DFT results

When Hf4AuAlC2 (space group #187) is calculated with r2SCAN, the mean Bader basin volume (Hf) is 13.6 Å³, the mean Bader basin volume (Au) is 25.4 Å³, the mean Bader basin volume (Al) is 24.1 Å³ and the mean Bader basin volume (C) is 13.8 Å³.
We ran HSE06 on SnW2O8 (space group #13) and found that its electronic permittivity is 4.14, its refractive index is 2.03, its birefringence is 0.112, its reflectance below the gap is 0.116 and its electronic polarisability is 16.5 Å³ per formula unit.
When LiBaClF2 (space group #63) is calculated with r2SCAN, the electrons per atom (filled shells, Ba 5p) is 5.9, the band centre from the valence band top (filled shells, Ba 5p) is -9.35 eV, the electrons per atom (filled shells, Cl 3p) is 5.8, the band centre from the valence band top (filled shells, Cl 3p) is -0.60 eV, the electrons per atom (filled shells, F 2p) is 5.8 and the band centre from the valence band top (filled shells, F 2p) is -2.05 eV.
When Tl3Sc3USe8 (space group #166) is calculated with HSE06, the theoretical band gap is 1.37 eV.
When neutral Zr_Al (next to 9 Al, 4 Cu and 1 Zr) in ZrCu5Al7 (space group #5) (26-atom supercell) is calculated with PBEsol, the density of states within about 0.4 eV of the Fermi level is 0.339 states/eV per atom.
We ran HSE06 on Ca6ZrSe8 (space group #225) and found that its theoretical least direct gap is 2.50 eV, its theoretical band gap with spin-orbit coupling is 2.34 eV and its theoretical least direct gap with spin-orbit coupling is 2.34 eV.
We ran PBEsol on TiNbSiC (space group #164) and found that its lowest optical phonon at the zone centre (negative if imaginary) is 111.7 cm⁻¹, its resistivity from phonons at 300 K (in the basal plane) is 13.26 μΩ cm, its resistivity from phonons at 300 K (along c) is 35.73 μΩ cm, its electron-phonon coupling constant λ is 0.348 and its electrons' mean free path at 300 K is 8.286 nm.
We ran HSE06 on As_Al in AlN glass (arithmetic mean over sites) (remark: this method missed its lab check in oxides; a learned potential made the glass) and found that its vertical level above valence band (charge +1 to 0) is 2.37 eV, its vertical level below conduction band (charge +1 to 0) is 1.14 eV, its vertical level above valence band (charge -1 to 0) is 1.57 eV and its vertical level below conduction band (charge -1 to 0) is 1.94 eV.
When TlCr(SO4)2 (space group #147) is calculated with r²SCAN+U, the field gradient Vzz (S) is -2.97 ×10²¹ V/m², the field gradient's asymmetry (S) is 0.00, the quadrupole coupling size (S) is 4.98 MHz and the highest NQR line (S) is 2.49 MHz.
We ran r²SCAN+U on VSiO3 (space group R-3) (temperature: 300) (remark: without scattering by spins) and found that its lattice thermal conductivity in its best direction at 300 K by the Boltzmann equation in r2SCAN+U is 33.04 W/(m K), its mean lattice thermal conductivity with one isotope of each element at 300 K by the Boltzmann equation in r2SCAN+U is 32.57 W/(m K), its lattice thermal conductivity along a at 300 K by the Boltzmann equation in r2SCAN+U is 33.04 W/(m K), its lattice thermal conductivity along b at 300 K by the Boltzmann equation in r2SCAN+U is 33.04 W/(m K) and its lattice thermal conductivity along c at 300 K by the Boltzmann equation in r2SCAN+U is 31.38 W/(m K).
We ran r2SCAN on Mn2Ga2Si (space group #164) and found that its permittivity at 633 nm (ε1) is 2.0 and its permittivity at 633 nm (ε2) is 18.
We ran PET-OMat-S (machine-learned potential) on Ni3HgAl2 (space group #123) and found that its shear modulus (Hill average) is 52.36 GPa, its Young's modulus (Hill average) is 139.5 GPa, its elastic constant C11 is 178.4 GPa, its elastic constant C12 is 127.4 GPa, its elastic constant C13 is 112.2 GPa and its elastic constant C33 is 185.9 GPa.